{"formula": "cubic Mn₃Co₂₀B₆", "sg": "#225", "xc": "DFT (r2SCAN)", "bulk modulus [GPa]": 200}
{"formula": "orthorhombic Ta₅Sn", "sg": "#65", "xc": "DFT (r2SCAN)", "bulk modulus [GPa]": 193}
{"formula": "tetragonal Be₂Mg₃SSe₄", "sg": "#119", "xc": "DFT-PBEsol", "bulk modulus [GPa]": 61}
{"formula": "NiFeGaO4", "sg": "Imma", "xc": "DFT (r2SCAN)", "bulk modulus [GPa]": 205}